Sc2Fe3Si [#194] was studied in DFT-r2SCAN, where its unit-cell volume equals 173.9 Å³, its number of atoms in the cell equals 12 and its volume per atom equals 14.49 Å³.
SrPd3Au2 [#191] was studied in DFT-r2SCAN, where its conventional cell volume (Z = 1) equals 118.3 Å³.
Ag2TeS [#4] was studied in DFT-r2SCAN, where its unit cell volume equals 196.2 Å³ and its number of formula units Z equals 2.
KReCl6 [#84] was studied in DFT-r2SCAN, where its volume of the unit cell equals 452.6 Å³, its number of atoms in the cell equals 16 and its volume per atom equals 28.29 Å³.
Within DFT-r2SCAN, Nb7Ga24Sb [#123] is found to have a volume of the conventional unit cell (Z = 1) of 518.4 Å³ and a volume per atom of 16.20 Å³.
Ba3YInSb4 [#62] was studied in DFT-r2SCAN, where its unit cell volume (36 atoms) equals 1358 Å³.
SrCaAg2Ni2Si4 [#21] was studied in DFT-HSE06, where its unit-cell volume equals 353.7 Å³ and its number of formula units Z equals 2.
Ag2CuAl2 [#71] was studied in DFT-PBE, where its volume of the conventional unit cell (10 atoms) equals 159.0 Å³ and its volume per atom equals 15.90 Å³.
ZrIrCu [Cmcm] was studied in DFT-PBEsol, where its unit-cell volume equals 192.3 Å³ and its number of formula units Z equals 4.
Sr2Ca3Pt2 [#12] was studied in DFT-r2SCAN, where its volume of the unit cell (14 atoms) equals 439.3 Å³.
Within DFT-PBEsol, NaCl-type HfC is found to have a unit cell volume (Z = 4) of 97.93 Å³.
Within DFT-PBE, GeSi3C3Sn [Pmm2] is found to have a unit cell volume (8 atoms) of 110.6 Å³ and a volume per atom of 13.82 Å³.
W2O2Cl3F [Cm] was studied in r2SCAN+rVV10, where its conventional cell volume equals 291.7 Å³ and its number of formula units Z equals 2.
Within r2SCAN+rVV10, C3H5F5NNb [#33] is found to have a cell volume (60 atoms) of 752.7 Å³ and a volume per atom of 12.54 Å³.
Within r2SCAN+U, CrNpO6 [#84] is found to have a volume of the unit cell (Z = 2) of 278.7 Å³.
Within rev-vdW-DF2, LiBOF2 [#20] is found to have a conventional cell volume of 179.2 Å³ and a number of atoms in the cell of 20.
NiPd2O5 [P-1] was studied in r2SCAN+U, where its volume of the conventional unit cell equals 173.3 Å³ and its number of atoms in the cell equals 16.
Sr3SiCl2 [#71] was studied in DFT-r2SCAN, where its volume of the conventional unit cell (12 atoms) equals 376.1 Å³ and its volume per atom equals 31.34 Å³.
WMoN [#160] was studied in DFT (LDA), where its unit cell volume (hexagonal axes) equals 105.3 Å³ and its number of formula units Z equals 3.
Within rVV10, C6Cl6 [#14] is found to have a volume of the unit cell of 430.2 Å³ and a number of atoms in the cell of 24.
Within DFT-PBEsol, Zn3TeN4 [#121] is found to have a unit-cell volume of 199.3 Å³ and a number of formula units Z of 2.
Within DFT-r2SCAN, NiPdAl2 [#123] is found to have a volume of the conventional unit cell (4 atoms) of 52.28 Å³ and a volume per atom of 13.07 Å³.
CsZr2Cl9 [P2/c] was studied in r2SCAN+rVV10, where its volume of the unit cell equals 687.1 Å³, its number of formula units Z equals 2 and its volume per atom equals 28.63 Å³.
HfPd2Hg [#129] was studied in r2SCAN+rVV10, where its cell volume (8 atoms) equals 141.7 Å³.
Within r2SCAN+D3(BJ), In2Ga4Te5Se [#8] is found to have a conventional cell volume of 750.5 Å³ and a number of formula units Z of 2.
Within PET-OMat-S (machine-learned potential), Mg2Cd3S4Te [R3m] is found to have a unit cell volume (hexagonal axes) of 809.6 Å³ and a number of atoms in the cell of 30.
Na2Cu2ZrS4 [#12] was studied in DFT-r2SCAN, where its unit cell volume (18 atoms) equals 333.0 Å³.
Sn5GeSi4C2 [Cm] was studied in HSEsol, where its unit cell volume (24 atoms) equals 506.8 Å³.
Within DFT-r2SCAN, hexagonal WC [#187] is found to have a conventional cell volume (Z = 1) of 20.84 Å³.
VCu2 [Immm] was studied in PET-OMat-S (machine-learned potential), where its unit cell volume (6 atoms) equals 73.43 Å³.
Within DFT-PBEsol, Na6SbAsO8 [P23] is found to have a volume of the conventional unit cell of 234.3 Å³ and a number of formula units Z of 1.
Within DFT-PBEsol, Mg2Cd2S3Se [#123] is found to have a unit-cell volume of 155.3 Å³ and a number of formula units Z of 1.